First-principles data

Compound; Space group; Theory; Result
AlIn₃As₄; Pmm2; r²SCAN+SOC; "unit-cell volume 215.3 Å³; number of formula units Z 1"
AlB2-type scandium diboride; -; DFT (r2SCAN); "unit-cell volume 30.16 Å³; number of formula units Z 1"
Zn₂Pd₂SrBa; P3̄m1; hybrid DFT (HSE06); "unit-cell volume 155.2 Å³; number of formula units Z 1; volume per atom 25.86 Å³"
Zn₂SeS; P4̄m2; DFT-PBE; "unit-cell volume 86.85 Å³; number of formula units Z 1"